Computed values

* Fe17Ce2N3 [R-3m]: DFT-r2SCAN magnetic moment 1.97 μ_B/atom
* Y3NiIn3Sn2 [P-62m]: DFT-r2SCAN bulk modulus 71 GPa
* half-Heusler BiNiY: PET-OMAD-S (machine-learned potential) atomic volume 21.8 Å^3/atom
* HgAgNaGeSSe3 [P1], (010) plane strained biaxially by +2%: DFT-PBEsol lowest optical phonon frequency at Γ (imaginary shown as negative) 25.32 cm-1
* TiAsO4 [Cm]: r²SCAN+U ⟨V_Bader⟩(Ti) 7.1 Å3, ⟨V_Bader⟩(As) 12.8 Å3, ⟨V_Bader⟩(O) 14.5 Å3
* PbSrCl4 [P4/mmm]: r²SCAN-L electron effective mass 0.46 mₑ
* VK2Br4 [Cmmm]: r²SCAN+U+rVV10 VBM offset between the two spin channels 1.54 eV, E_CBM(opposite spin) − E_CBM 0.47 eV
* anorpiment (As2S3) [P-1]: r²SCAN+rVV10 formation energy per atom -0.17 eV per atom [experiment: As2S3 (orpiment, P21/c): formation enthalpy -96.2 kJ/mol (298.15 K)]
* Ca2RhPtN [P4/mmm]: DFT-r2SCAN Ca-site Vzz -3.18 ×10²¹ V/m², Ca quadrupolar asymmetry parameter ηQ 0.50, unsigned quadrupole coupling constant (QCC) of Ca 3.14 MHz, highest Ca NQR frequency 0.655 MHz, Rh-site Vzz -14.3 ×10²¹ V/m², Rh quadrupolar asymmetry parameter ηQ 0.00
* Ti3Ba4O10 [Fmm2]: r²SCAN+rVV10 formation energy per atom -3.43 eV per atom
* ScB4N5 [I-4m2]: DFT-PBEsol lowest optical phonon frequency at Γ (imaginary shown as negative) 41.07 cm-1
* NiPtH6 [R-3]: DFT-HSE06 formation energy per atom 0.10 eV per atom
* Ti5Te4(100) on ScNiSb(110): r²SCAN+rVV10 with HSE06 band edges (remark: this method failed a lab check: a barrier's change between two metals on one substrate) electron injection barrier 0.258 eV, hole injection barrier 0.102 eV
* Sn3MgCu2S8 [R-3m]: DFT-r2SCAN effective mass of holes in the a–b plane 0.93 mₑ, c-axis hole mass mh,c 1.6 mₑ
* Li8Cd2As2Se3 [R-3m]: DD-RSH-CAM with spin-orbit coupling calculated energy band gap 2.25 eV
* PbTl2HgBr4 [C2/m], (010) plane strained biaxially by -1.5%: DFT-r2SCAN cell length a 13.66 angstrom, cell length b 4.603 angstrom, c-axis length 9.318 angstrom, ρ_calc 6.925 g/cc, average nearest-neighbor distance 3.124 angstrom, shortest Tl nearest-neighbour distance 3.206 angstrom